We ran r2SCAN on K<sub>2</sub>IBr<sub>3</sub> [#166] and found that its total spin moment is 0.00 μB/formula unit.